Computed values

At the HSE level, SnNiHf half-Heusler shows a computed direct gap Eg^dir of 1.50 eV.

At the r²SCAN level, WGaAcO6 [P312] shows a computed direct gap Eg^dir of 3.21 eV and a computed Eg (with SOC) of 2.96 eV.